Computed values

We ran LAK on Si2CSn (space group Fmm2) (+1% uniaxial strain along [001]) and found that its ΔE vs. the undeformed cell is 0.896 meV/atom and its stress along the uniaxial loading direction (positive for tension) is 1.632 GPa.
We ran PET-OMat-S (machine-learned potential) on ordered Mg0.5Hg0.5S (space group P-4m2, tetragonal) (+1% biaxial strain parallel to (001)) and found that its ΔE vs. the undeformed cell is 0.674 meV/atom and its half-trace of the in-plane stress tensor (compression negative) is 0.419 GPa.
We ran DFT (r2SCAN) on Na4MoWO8 (space group F-43m, cubic) (under uniaxial strain of +2.4% in the [110] direction) and found that its ΔE vs. the undeformed cell is 1.899 meV/atom and its stress along the uniaxial loading direction (positive for tension) is 1.951 GPa.
We ran PET-OMat-S (machine-learned potential) on BaS3 (barium trisulfide) (space group P-421m, tetragonal) (-3% biaxial strain parallel to (110)) and found that its ΔE vs. the undeformed cell is 12.94 meV/atom and its half-trace of the in-plane stress tensor (compression negative) is -2.826 GPa.
We ran CHGNet 0.3.0 (machine-learned potential) on delafossite silver indium oxide (+1% biaxial strain parallel to (0001)) and found that its ΔE vs. the undeformed cell is 1.529 meV/atom and its half-trace of the in-plane stress tensor (compression negative) is 1.625 GPa.
When Ag4PdNiSn2 (space group P-4m2, tetragonal) (sheared by +3% between the [001] and [110] axes) is calculated with DFT (PBEsol), the ΔE vs. the undeformed cell is 2.701 meV/atom and the shear stress τ is 1.691 GPa.
We ran PET-OMat-S (machine-learned potential) on CoNi4Si10 (space group I4/m, tetragonal) (sheared by +4.5% between the [001] and [100] axes) and found that its ΔE vs. the undeformed cell is 5.068 meV/atom and its shear stress τ is 2.719 GPa.
When Mg2Cd (space group Cmcm, orthorhombic) (under uniaxial strain of +1.6% in the [010] direction) is calculated with MACE-MPA-0 (machine-learned potential), the ΔE vs. the undeformed cell is 0.734 meV/atom and the stress along the uniaxial loading direction (positive for tension) is 0.662 GPa.